Computed values

According to GGA-PBE, silicon carbide (SiC) in No. 8 has a unit-cell volume (Z = 6) of 127.4 Å³. According to AM05, Zn4OTe3 in No. 215 has a unit-cell volume (8 atoms) of 185.8 Å³.